First-principles data

At the r2SCAN+U level, RbCoPuCl6 [P312, no. 149] shows a volume of the unit cell of 289.4 Å³ and a number of formula units Z of 1.